Pr2O3 in P-3m1, trigonal | MACE-MPA-0 (machine-learned potential) | cell volume: 80.26 Å³ | number of atoms in the cell: 5